formula & space group & system & experiment & method & remark & result \\
\hline
FeInF6 & R-3 & - & - & G0W0+BSE & not the ground state & lowest direct exciton binding energy 3.069 eV; first bright exciton energy EX 6.994 eV; BSE refractive index at 589 nm 1.460 \\
SiS2 & P42/nmc & same cell size and shape as GeS2 & - & HSE06+BSE & - & lowest direct exciton binding energy 0.405 eV \\
ferroelectric LiTaO3 & R3c & +1.5% uniaxial strain along [0001] & unstrained LiTaO3 (R3c): refractive index = 2.18 & HSE06+BSE & - & lowest direct exciton binding energy 0.562 eV; BSE refractive index at 589 nm 2.360 \\
C14H14N4O6 & P-1 & - & - & HSE06+BSE & - & lowest direct exciton binding energy 1.643 eV \\
HfZr2TiO8 & P-42m & - & - & G0W0+BSE & - & lowest direct exciton binding energy 0.617 eV; first bright exciton energy EX 4.808 eV; BSE refractive index at 589 nm 2.312 \\
Föppl-structure LiO & - & - & - & HSE06+BSE & - & lowest direct exciton binding energy 2.556 eV; first bright exciton energy EX 3.739 eV \\
MgHgO2 & R-3m & - & - & G0W0+BSE & - & lowest direct exciton binding energy 0.694 eV; BSE refractive index at 589 nm 2.495 \\
yavapaiite-type BaZrP2O8 & - & - & - & HSE06+BSE & - & lowest direct exciton binding energy 1.353 eV; first bright exciton energy EX 5.047 eV; BSE refractive index at 589 nm 1.804 \\
NaCl3 & R-3m & - & - & G0W0+BSE & - & lowest direct exciton binding energy 2.895 eV; first bright exciton energy EX 4.567 eV \\
Rb2MgCdF6 & Fm-3m & - & - & HSE06+BSE & - & lowest direct exciton binding energy 1.661 eV; first bright exciton energy EX 6.020 eV; BSE refractive index at 589 nm 1.554 \\
SiO2 & C2221 & - & SiO2 (quartz, P3121): refractive index = 1.552 (single crystal, at 515 nm); SiO2 (α-quartz, P3121): exciton binding energy = 0.6 eV (single crystal, approximate, absorption edge minus first exciton peak) & HSE06+BSE & - & lowest direct exciton binding energy 1.295 eV; BSE refractive index at 589 nm 1.541 \\